First-principles data

HSE06+BSE run on RbPbIrH₆ in #156 finished: EX (lowest bright state) = 2.511 eV
HSE06+BSE run on NiCdF6 in R-3 finished: EX (lowest bright state) = 2.987 eV
G0W0+BSE run on PdPbF₆ in #148, -1% biaxial strain parallel to (0001) finished: EX (lowest bright state) = 4.548 eV, refractive index n at 589 nm with electron-hole interaction = 1.850